Calculated properties

Within r²SCAN, paraelectric lithium niobate (remark: has imaginary modes) is found to have a largest imaginary phonon frequency of -215 cm⁻¹ and an ω_max of 883 cm⁻¹.
Within r²SCAN, orthorhombic La₃Ir₂Si₃ [Cmcm] is found to have an avg. Bader vol. (La) of 22.8 Å3, an avg. Bader vol. (Ir) of 25.7 Å3 and an avg. Bader vol. (Si) of 19.9 Å3.
Within r²SCAN, triclinic CuAg₂Zn₄ [P1] is found to have an average net Bader charge per Cu atom of -0.20 e, an average net Bader charge per Ag atom of -0.25 e and an average net Bader charge per Zn atom of 0.18 e.
Within GGA-PBEsol, the (100) face of tetragonal MnFeAl [P4/nmm] (d_slab = 7.0 Å) is found to have an E_vac − EF of 3.85 eV.